Computed values

HoNaCl4 [P2/c, #13] by r2SCAN+rVV10 -> average QTAIM atomic volume of Na 9.1 Å³, average QTAIM atomic volume of Ho 14.8 Å³, average QTAIM atomic volume of Cl 33.3 Å³
InV5 [Cmmm, #65] by r²SCAN -> average QTAIM atomic volume of V 13.8 Å³, average QTAIM atomic volume of In 20.6 Å³
RuOI2 [Immm, #71] by r2SCAN+rVV10 -> average QTAIM atomic volume of Ru 14.2 Å³, average QTAIM atomic volume of O 12.9 Å³, average QTAIM atomic volume of I 35.3 Å³
Mg3PtGa3 [C2/m] by r²SCAN -> average QTAIM atomic volume of Mg 6.7 Å³, average QTAIM atomic volume of Pt 30.1 Å³, average QTAIM atomic volume of Ga 25.5 Å³
CrFeGeSe4 [P4122, #91] by r²SCAN -> average QTAIM atomic volume of Fe 15.0 Å³, average QTAIM atomic volume of Cr 10.7 Å³, average QTAIM atomic volume of Ge 15.0 Å³, average QTAIM atomic volume of Se 27.6 Å³
Ga3In2Ca3 [Cmcm, #63] by r²SCAN -> average QTAIM atomic volume of Ca 15.6 Å³, average QTAIM atomic volume of In 30.4 Å³, average QTAIM atomic volume of Ga 29.7 Å³
Sn3AlZn4Sr2 [P-4m2, #115] by r²SCAN -> average QTAIM atomic volume of Sr 20.1 Å³, average QTAIM atomic volume of Zn 20.0 Å³, average QTAIM atomic volume of Al 20.2 Å³, average QTAIM atomic volume of Sn 30.5 Å³
ZnHgK2Br6 [R3, #146] by r2SCAN+rVV10 -> average QTAIM atomic volume of K 23.0 Å³, average QTAIM atomic volume of Hg 26.6 Å³, average QTAIM atomic volume of Zn 14.9 Å³, average QTAIM atomic volume of Br 39.5 Å³
CaIr2 [P63/mmc] by r²SCAN -> average QTAIM atomic volume of Ca 12.0 Å³, average QTAIM atomic volume of Ir 20.5 Å³
Al3La5Sr [P63/mcm, #193] by r²SCAN -> average QTAIM atomic volume of Sr 21.9 Å³, average QTAIM atomic volume of La 28.7 Å³, average QTAIM atomic volume of Al 38.6 Å³
Ga3Zn4La2Ge [P-4m2, #115] by r²SCAN -> average QTAIM atomic volume of La 22.9 Å³, average QTAIM atomic volume of Zn 17.0 Å³, average QTAIM atomic volume of Ga 20.0 Å³, average QTAIM atomic volume of Ge 21.9 Å³
RhCoLa6 [R-3, #148] by r²SCAN -> average QTAIM atomic volume of La 35.1 Å³, average QTAIM atomic volume of Co 27.6 Å³, average QTAIM atomic volume of Rh 33.3 Å³